Calculated properties

crystal	symmetry	case	functional	remark	result
wurtzite AlN	P6₃mc	interstitial nitrogen complexed with sulfur substituting for nitrogen (Nᵢ–S_{N})	PBE0	the host may rearrange around S_N–N_i(+2)	double donor level (+2/+1) above Ev 1.75 eV
chalcopyrite AgAlSe2	I-42d	Ho on Ag's site	r2SCAN with HSE06 band edges	further charges may be stable; 4f levels left out	transition level (+2/0) above Ev 1.88 eV; transition level (+2/0) below Ec 0.42 eV
SrBiO₂Br	Cmcm	missing bromine atom (v_{Br})	r2SCAN with HSE06 band edges	further charges may be stable	donor level (+1/0) above Ev 3.20 eV; donor level (+1/0) below Ec 1.05 eV; acceptor level (0/-1) above Ev 3.83 eV; acceptor level (0/-1) below Ec 0.43 eV
LiBO₂	I4̄2d	chlorine substituting for oxygen (Cl_{O})	hybrid DFT (HSE06)	-	transition level (+1/-1) above Ev 6.85 eV; transition level (+1/-1) below Ec 2.36 eV
CuAu-ordered InAlAs₂	-	arsenic on the indium site (As_{In})	DD-RSH-CAM	further charges may be stable	double donor level (+2/+1) above Ev 0.50 eV; double donor level (+2/+1) below Ec 1.17 eV; donor level (+1/0) above Ev 0.89 eV; donor level (+1/0) below Ec 0.78 eV
BaCuScS₃	Cmcm	barium on the copper site (Ba_{Cu})	hybrid DFT (HSE06)	-	donor level (+1/0) above Ev 1.74 eV; donor level (+1/0) below Ec 0.03 eV
SrCaSi	Pnma	missing silicon atom (v_{Si})	r2SCAN with HSE06 band edges	further charges may be stable	double donor level (+2/+1) above Ev 0.68 eV; double donor level (+2/+1) below Ec 0.17 eV
a-N₀.₅₇₁₄Si₀.₄₂₈₆	-	lithium substituting for silicon (Li_{Si}), mean over sites	hybrid DFT (HSE06)	this method failed its lab check in oxides; a learned potential made the glass	double acceptor level (-1/-2) above Ev 2.34 eV; double acceptor level (-1/-2) below Ec 1.87 eV; triple acceptor level (-2/-3) above Ev 2.40 eV; triple acceptor level (-2/-3) below Ec 1.81 eV; transition level (-1/-3) above Ev 2.37 eV; transition level (-1/-3) below Ec 1.84 eV
RbHfF5	Cmce	interstitial F	hybrid DFT (HSE06)	-	donor level (+1/0) above Ev 0.87 eV; donor level (+1/0) below Ec 8.25 eV; acceptor level (0/-1) above Ev 2.60 eV; acceptor level (0/-1) below Ec 6.51 eV
HfZrO₄	P2₁	nitrogen substituting for oxygen (N_{O}), site 2a at 0.43 0.14 0.37	r2SCAN with HSE06 band edges	further charges may be stable	triple donor level (+3/+2) above Ev 1.44 eV; triple donor level (+3/+2) below Ec 4.27 eV
3C-SiC	F-43m	B on C's site next to P on Si's site	DFT (r2SCAN)	-	donor level (+1/0) above Ev -0.03 eV
a-Ga₀.₄O₀.₆	-	tellurium substituting for gallium (Te_{Ga}), mean over sites	hybrid DFT (HSE06)	this method failed its lab check; a learned potential made the glass	triple donor level (+3/+2) above Ev 2.11 eV; triple donor level (+3/+2) below Ec 1.64 eV; double donor level (+2/+1) above Ev 1.19 eV; double donor level (+2/+1) below Ec 2.56 eV; transition level (+3/+1) above Ev 1.65 eV; transition level (+3/+1) below Ec 2.10 eV
CdZn₄Se₅	I4̄m2	hydrogen interstitial (Hᵢ)	r2SCAN with HSE06 band edges	-	transition level (+1/-1) above Ev 1.62 eV; transition level (+1/-1) below Ec 0.50 eV